According to r2SCAN+rVV10, GaGeI3 (Cmcm) has a ΔE_hull of 155 meV atom⁻¹, an atomization energy per atom of 2.57 eV per atom, a density of 5.16 g/cc and a ΔEf with SOC of -0.266 eV per atom. According to r2SCAN meta-GGA, F5NaTi (C2/c) has a ΔE_hull of 1 meV atom⁻¹, an atomization energy per atom of 4.97 eV per atom and a density of 2.72 g/cc. At the r2SCAN+U level, Ba2MnO6Po (Fm-3m) shows a ΔE_hull of 26 meV atom⁻¹, a density of 7.43 g/cc and a ΔEf with SOC of -2.199 eV per atom. At the r2SCAN+rVV10 level, C6H3N3O9 (P21) shows a ΔE_hull of 625 meV atom⁻¹, an atomization energy per atom of 4.82 eV per atom and a density of 2.03 g/cc. At the r2SCAN+rVV10 level, C18H18N2O2 (P-1) shows a ΔE_hull of 163 meV atom⁻¹, an atomization energy per atom of 5.04 eV per atom and a density of 1.35 g/cc. At the r2SCAN meta-GGA level, Ba3O6Pu (P21/c) shows a ΔE_hull of 0.0 meV atom⁻¹, an atomization energy per atom of 5.65 eV per atom, a density of 6.84 g/cc and a ΔEf with SOC of -3.065 eV per atom. Experiment gives Ba3O6Pu (phase not stated) a formation enthalpy of -2997 kJ/mol (single crystal, 298.15 K). According to r2SCAN+rVV10, BrH6KN2 (C2/c) has a ΔE_hull of 18 meV atom⁻¹, an atomization energy per atom of 3.27 eV per atom and a density of 2.03 g/cc. At the r2SCAN meta-GGA level, KLa2RuO6 (P21/c) shows a ΔE_hull of 30 meV atom⁻¹, an atomization energy per atom of 5.76 eV per atom and a density of 5.75 g/cc.